Simulation summary

Within r²SCAN, orthorhombic Ta₄Ga₂N (Pbam) is found to have an elastic constant C44 of 112 GPa, an elastic constant C55 of 134 GPa and an elastic constant C66 of 151 GPa. Within r2SCAN+rVV10, orthorhombic CoNb₃Se₈ (Pmm2) is found to have an elastic constant C11 of 145 GPa, an elastic constant C12 of 13.1 GPa, an elastic constant C13 of 46.5 GPa, an elastic constant C22 of 48.0 GPa, an elastic constant C23 of 14.2 GPa and an elastic constant C33 of 139 GPa.